Simulation summary

FePd₆Cu₅ [No. 65]
functional: r²SCAN + spin-orbit coupling
hardness parameter κ: 0.86
theoretical maximum energy product: 20 kJ/m³
total spin magnetisation (μ₀M_spin): 0.32 T